compound & symmetry & system & functional & remark & result \\
\hline
Ca2LaCu4Ga2 & C2/m & - & r2SCAN & - & field gradient Vzz (Ca) -1.18 ×10²¹ V/m²; field gradient's asymmetry (Ca) 0.96; quadrupole coupling size (Ca) 1.16 MHz; highest NQR line (Ca) 0.224 MHz; field gradient Vzz (La) -10.9 ×10²¹ V/m²; field gradient's asymmetry (La) 0.60 \\
Lu$_{2}$WO$_{6}$ & P2/c & n-type conduction & HSE06+SOC & The electrons are so heavy that they may hop rather than move in bands, which the calculation assumes & Seebeck coefficient at 600 K (doping 1e+18 per cm³) -778 μV/K; Seebeck coefficient at 600 K (doping 1e+19 per cm³) -579 μV/K; Seebeck coefficient at 600 K (doping 1e+20 per cm³) -381 μV/K; Seebeck coefficient at 600 K (doping 1e+21 per cm³) -187 μV/K \\
tetragonal scheelite BiVO$_{4}$ & - & - & derived from r²SCAN and from the RPA on formation and cohesion (on r²SCAN's orbitals) & - & disagreement between the RPA's formation energy and the functional's 0.116 eV per atom \\
CrWMn$_{2}$O$_{8}$ & C2/m & 2 + 2 superlattice & HSE06 & - & theoretical band gap 1.26 eV \\
CaF$_{2}$ & Fm$\bar{3}$m & (v$_{F}$–O$_{F}$) defect complex & HSE06 & the host may rearrange around O_F–v_F(+2); the host may rearrange around O_F(+1) & binding energy (positive if they attract) (O_F(+1) + v_F(+1) → O_F–v_F(+2)) -0.36 eV \\
F-43m GaP(100) on I-42d ZnGeP2(100), fit 3 & - & - & r²SCAN+rVV10 with dielectric-dependent hybrid r²SCAN band edges & not checked against measurements & valence offset (film less substrate) -0.16 eV; conduction offset (film less substrate) 0.27 eV \\
Y$_{4}$GaTe$_{3}$ & Cmmm & - & r²SCAN+rVV10 & - & bulk modulus 62 GPa \\
I41/amd MoB(001) on F-43m SiGe(110) & - & - & r²SCAN+rVV10 & - & shortest distance across 2.00 Å; interface dipole 0.155 eV \\
Zn$_{3}$BeO$_{4}$ & Pmn2$_{1}$ & point defect O$_{i}$, in the growth that favours it most & r²SCAN with HSE06 band edges & further charges may be stable & formation energy with Fermi level in mid gap 2.99 eV \\
NbWMoS$_{6}$ & Cm & - & HSE06+D3(BJ) & - & theoretical band gap 0.00 eV \\
Zr$_{5}$Sn$_{3}$Te & P6$_{3}$/mcm & - & r2SCAN & - & states at the Fermi level 0.32 per eV per atom \\
BaMg2AgZn & I4mm & - & r2SCAN & - & nearest neighbours (Ag–Zn) 2.80 Å; nearest neighbours (Mg–Zn) 2.86 Å; nearest neighbours (Ba–Zn) 3.52 Å \\
V$_{3}$MnPd$_{12}$ & P4/mmm & - & r2SCAN & - & states at the Fermi level per eV per atom of its element (V 3d) 1.21; states at the Fermi level per eV per atom of its element (Mn 3d) 0.14; states at the Fermi level per eV per atom of its element (Pd 4d) 0.44 \\
Ta$_{4}$CuSi & I422 & - & r2SCAN & - & mean interband ε2 from 800 to 2500 nm 37 \\
Bi$_{3}$ZnGe$_{3}$As$_{5}$O$_{24}$ & P3 & - & HSE06 & - & volume 11.4 Å³ per atom \\
Ta4W5 & I4/mmm & - & MACE-MPA-0 (machine-learned potential) & - & bulk modulus 312 GPa \\